DFT results

At the the study of adsorption in HSE06 (starting from r²SCAN's structures) level, a (010) slab of Sr3Bi2O (space group Pbam, orthorhombic) (slab: large) (remark: at this coverage) shows a H adsorption energy (HSE06) of -0.57 eV.

At the the study of adsorption in HSE06 (starting from r²SCAN's structures) level, the (11-20) surface of Cd2Ga2O5 (space group R3m) (remark: at this coverage) shows a H adsorption energy (HSE06) of -1.04 eV.

At the the study of adsorption in HSE06 (starting from r²SCAN's structures) level, a (52-70) slab of Zn12TiS13 (space group R3, rhombohedral) (remark: on one of two sides that nearly tie) shows a H adsorption energy (HSE06) of -0.13 eV.